First-principles data

Compound  Symmetry  Case  Functional  Strain perpendicular to the (0001) plane [%]
Be1 Cd1 S4 Zn2  R3m  +3% equibiaxial strain in (0001)  r2SCAN meta-GGA  -1.749